Formula	Space group	System	Functional	Remark	Result	measured
α-BeI2	Ibam	Cu on Be's site	HSE	-	transition level above valence band (0/-1) 1.37 eV; transition level below conduction band (0/-1) 3.41 eV	-
Ba6Sr3Pt	Cmcm, orthorhombic	-	r²SCAN	-	net moment 0.01 μB/atom	-
Y6MoO12	R-3, rhombohedral	H interstitial defect (H_i), in the growth that favours it most	r²SCAN with HSE06 band edges	further charges may be stable	formation energy with Fermi level in mid gap -0.18 eV	-
Rb2PtS2	Immm, orthorhombic	(010) surface, outermost layer S, subsurface Rb2Pt	r²SCAN+rVV10	-	filled surface states above valence top 0.70 eV; tensile surface stress averaged over directions -0.3 N/m	-
Ca3Au4	R-3	-	r²SCAN	-	elastic constant (C15) -1.8 GPa	-
Sr3Ru4Sn4	I-42m	neutral Sn vacancy, 33-atom cell	GGA-PBEsol	-	density of states within about 0.4 eV of the Fermi level 0.728 states/eV per atom	-
AlGe	Cm	-	r²SCAN	-	mean Bader basin volume (Al) 9.5 Å³; mean Bader basin volume (Ge) 30.8 Å³	-
HfPt6Ag	Amm2, orthorhombic	-	MACE-MPA-0 (machine-learned potential)	-	shear modulus (Hill average) 72.98 GPa; Young's modulus (Hill average) 195.3 GPa; highest zone-centre vibration of the computed cell 175.1 cm⁻¹; energy relative to the P4/mmm order 0.879 meV/atom; Poisson's ratio (Hill average) 0.338; longitudinal speed of sound in a polycrystal 4.006 km/s	-
monoclinic zirconium(IV) oxide	-	pair made of Ti substituting for Zr and a missing Zr atom (Ti_Zr–v_Zr)	HSE	Ti_Zr–v_Zr can rearrange into a lower defect	metastable transition level above valence band (-3/-4) 1.70 eV; metastable transition level below conduction band (-3/-4) 3.51 eV	-
CuGePSe	R3m, rhombohedral	-	r²SCAN with the coupling to phonons	-	Sommerfeld coefficient γ in r2SCAN, with any correction for spin-orbit coupling 1.33 mJ/(mol K²)	-
HfZr2FeCu2Al3	Amm2, orthorhombic	-	r²SCAN	-	resistivity times mean free path along worst axis 33.3 ×10⁻¹⁶ Ω m²	-
polar orthorhombic hafnium(IV) oxide	Pca2_1, orthorhombic	-	r²SCAN	-	energy of formation -3.78 eV/atom	HfO2 (phase not stated): formation enthalpy = -1146 kJ/mol
Ca2WO5	P2_1/c, monoclinic	free holes	r²SCAN + SOC	The holes are so heavy that they may hop rather than move in bands, which the calculation assumes	Seebeck coefficient at 900 K (doping 1e+18 per cm³) 848 μV/K; Seebeck coefficient at 900 K (doping 1e+19 per cm³) 650 μV/K; Seebeck coefficient at 900 K (doping 1e+20 per cm³) 452 μV/K; Seebeck coefficient at 900 K (doping 1e+21 per cm³) 257 μV/K	-
Fe6GaSi	P4/mmm, tetragonal	-	r²SCAN	-	width of hyperbolic range 0.00 eV; mean interband ε2 from 800 to 2500 nm 39	-
CdS	P63mc	Cd vacancy, site 2b at 1/3 2/3 0.25	r²SCAN+rVV10 with HSE06 band edges	further charges may be stable	unpaired electrons (charge +2) 0.00; unpaired electrons (charge 0) 0.00; unpaired electrons (charge -1) 1; unpaired electrons (charge -2) 0.00	-
MnPaSe3	Cmcm, orthorhombic	-	r²SCAN	-	mean Bader basin volume (Mn) 12.2 Å³; mean Bader basin volume (Pa) 20.6 Å³; mean Bader basin volume (Se) 27.7 Å³	-
FePd3Pt2	Cmmm	-	r²SCAN	-	sizes of spin moments (with spin-orbit coupling, Fe) 3.56 μB; sizes of spin moments (with spin-orbit coupling, Pd) 0.25 μB; sizes of spin moments (with spin-orbit coupling, Pt) 0.32 μB; net spin moment (with spin-orbit coupling) 4.79 μB per formula unit	-
Hf2RuCu	Fm-3m, cubic	-0.8% uniaxial strain along [110]	PET-OMAD-S (machine-learned potential)	without LO-TO splitting	top optical phonon 159 cm-1	-
Ba2ZnO3	C2/c, monoclinic	at 300 K	r²SCAN	-	frequency below which heat is carried (50%) 38 cm-1; frequency below which heat is carried (90%) 124 cm-1	-
CsRbNaAs	P6_3mc, hexagonal	at 2 GPa	HSE	-	lattice constant a 5.299 Å; lattice constant c 11.31 Å; density 3.817 g/cm³; mean distance to the nearest neighbour 3.313 Å; shortest distance from Rb to its first shell of neighbours 3.536 Å; longest distance from Rb to its first shell of neighbours 3.859 Å	-
BaMg2Bi2	P-3m1, trigonal	(0001) surface, outermost layer half a layer of Ba, subsurface Bi, from the bulk band edges	r²SCAN+rVV10	The ionisation energy lies outside the usual range, so it may be wrong	surface ionization energy 1.72 eV	-
CsRbGeCl4	I4mm	-	r²SCAN+rVV10 shifted to the HSE06 gap	-	calculated onset above band gap 0.00 eV; onset of direct absorption at 10 per μm 2.24 eV; direct absorption at 589 nm 0.00 per μm; efficiency of an ideal solar cell 0.5 μm thick by direct absorption 19.5 %	-
KSmSe4	P4/nbm	-	r²SCAN+rVV10	4f levels left out	energy above hull 0.0 meV/atom; density 5.16 g/cm³	-
BaWN3	P21/c	-	HSE06+D3	-	calculated band gap 2.30 eV	-